Simulation summary

Q: What does SevenNet-0 (machine-learned potential) give for ordered Na0.5Li0.5NbSe3 in R32, no. 155?
A: The volume of the conventional unit cell (hexagonal axes, 30 atoms) is 741.2 Å³.

Q: What does r2SCAN-L give for CaYCu4 in F-43m, no. 216?
A: The volume of the conventional unit cell is 409.6 Å³, the number of atoms in the cell is 24 and the volume per atom is 17.06 Å³.

Q: What does r²SCAN give for YPtAl3 in I4mm, no. 107?
A: The volume of the conventional unit cell (10 atoms) is 190.4 Å³.

Task: estimate the PET-MAD-S 1.6 (machine-learned potential) result for LaAuGa3 in I-4m2.
Answer: volume of the conventional unit cell (Z = 2) 201.9 Å³

Q: What does GGA-PBEsol give for Mg6PAs3 in R-3m?
A: The volume of the conventional unit cell (hexagonal axes, 30 atoms) is 685.9 Å³ and the volume per atom is 22.86 Å³.

Q: What does r2SCAN+SOC give for ZrTi2AlB in P4/mmm, no. 123?
A: The volume of the conventional unit cell is 84.26 Å³, the number of formula units Z is 1 and the volume per atom is 16.85 Å³.

Task: estimate the GGA-PBE result for PbSiF6 in I-4, no. 82.
Answer: volume of the conventional unit cell 248.3 Å³, number of formula units Z 2 and volume per atom 15.52 Å³

Task: estimate the HSE06+D3 result for GaTeCl in Pnnm, no. 58.
Answer: volume of the conventional unit cell (12 atoms) 333.1 Å³

Q: What does r2SCAN+U give for Fe2Mo3O12 in R32?
A: The volume of the conventional unit cell (hexagonal axes) is 856.8 Å³ and the number of atoms in the cell is 51.

Task: estimate the r²SCAN result for CuZn2AlSe4 in I-42m.
Answer: volume of the conventional unit cell (16 atoms) 354.7 Å³

Q: What does DFT-LDA give for L12 TiPd3?
A: The volume of the conventional unit cell (Z = 1) is 56.48 Å³ and the volume per atom is 14.12 Å³.

Task: estimate the r²SCAN result for IrZnB in P21/m, no. 11.
Answer: volume of the conventional unit cell 71.22 Å³, number of atoms in the cell 6 and volume per atom 11.87 Å³